Simulation summary

LaIrS6 (space group R-3) | DFT-PBEsol | total spin moment per formula unit: 0.00 μB
LiLaMo3O8 (space group P3m1, no. 156) | DFT (LDA) | magnetic moment: 0.00 μB/formula unit
PbNiO3 (lead nickelate) (space group R-3, no. 148) | r2SCAN+U | net moment: 0.00 μB/formula unit
Bi2CoTe5 (space group P-1, no. 2) | r2SCAN+rVV10 | magnetic moment per formula unit: 0.00 μB